DFT results

Compound	Symmetry	Functional	Result
Fe2 Mg4 Rh8 Ta1 Zr1	I4/mmm	GGA-PBEsol	cell volume (32 atoms) 467.1 Å³; volume per atom 14.60 Å³
intermetallic BaPdPt₂	C2/m	r²SCAN	cell volume (Z = 8) 689.9 Å³; volume per atom 21.56 Å³
Ge1 N8 Si5	Pm	PET-OMAD-S (machine-learned potential)	cell volume 151.0 Å³; number of formula units Z 1
TcO₃ (technetium trioxide)	Pm3̄m	GGA-PBEsol	cell volume 51.47 Å³; number of atoms in the cell 4; volume per atom 12.87 Å³
UBi	Pm-3m	r²SCAN+rVV10	cell volume (Z = 1) 56.02 Å³; volume per atom 28.01 Å³
NaCl-type lanthanum nitride	-	PBE+D3	cell volume (Z = 4) 146.3 Å³
B27 iron monoboride	-	GGA-PBE	cell volume 63.51 Å³; number of atoms in the cell 8
scandium beryllium carbide Sc₂Be₃C₃	P6₃/mmc	r²SCAN+rVV10	cell volume 152.3 Å³; number of atoms in the cell 16